First-principles data

With r2SCAN+rVV10, we obtain for Ce1 Na2 Se4 Tb1 in No. 10 a total magnetization excluding the 4f moments of terbium of 1 μB per formula unit and a μ0M excluding Tb 4f moments of 0.055 T.